Calculated properties

Q: What does EAM (force field) give for Co4Ag3 in R-3m?
A: The cell volume (hexagonal axes, 21 atoms) is 291.5 Å³.

Q: What does MS0 give for FrYSe2 in R-3m?
A: The volume of the conventional unit cell (hexagonal axes, 12 atoms) is 403.7 Å³.

Task: estimate the r²SCAN result for TiReTc in P4/mmm.
Answer: conventional cell volume (Z = 2) 88.62 Å³ and volume per atom 14.77 Å³

Task: estimate the revTPSS result for MgNi28In8Ga3N8 in Pm.
Answer: volume of the unit cell 549.6 Å³ and number of atoms in the cell 48